DFT results

Calculations on the Ba-In-Bi compound BaIn<sub>6</sub>Bi<sub>2</sub> (space group P4/mmm) with r2SCAN+rVV10 yield a ⟨ε<sub>2</sub>^inter⟩ (800–2500 nm) of 61.
Calculations on the Mg-Cu-Au compound Mg<sub>2</sub>CuAu<sub>3</sub> (space group Cmmm) with DFT (r2SCAN) yield a ⟨ε<sub>2</sub>^inter⟩ (800–2500 nm) of 27.
Calculations on Y<sub>2</sub>NbPt<sub>4</sub>Ge<sub>3</sub> (yttrium niobium platinum germanide) (space group P-4m2) with DFT (r2SCAN) yield a ⟨ε<sub>2</sub>^inter⟩ (800–2500 nm) of 24.
Calculations on the Ag-Au-Zn compound Ag<sub>9</sub>Au<sub>2</sub>Zn (space group P4/mmm) with DFT (r2SCAN) yield a ⟨ε<sub>2</sub>^inter⟩ (800–2500 nm) of 23.
Calculations on Sc<sub>3</sub>PdZn<sub>3</sub>Ge<sub>2</sub> (scandium palladium zinc germanide) (space group P-62m) with DFT (r2SCAN) yield a ⟨ε<sub>2</sub>^inter⟩ (800–2500 nm) of 28.
With DFT (r2SCAN), we obtain for Fe<sub>2</sub>NiB<sub>2</sub> (iron nickel boride) (space group P4/mbm) a ⟨ε<sub>2</sub>^inter⟩ (800–2500 nm) of 35.
With r2SCAN+rVV10, we obtain for Y<sub>8</sub>GeTe<sub>4</sub>Se<sub>3</sub> (space group R-3m) a ⟨ε<sub>2</sub>^inter⟩ (800–2500 nm) of 16.
With DFT (r2SCAN), we obtain for Ta2Ni5 (space group Ibam) a ⟨ε<sub>2</sub>^inter⟩ (800–2500 nm) of 47.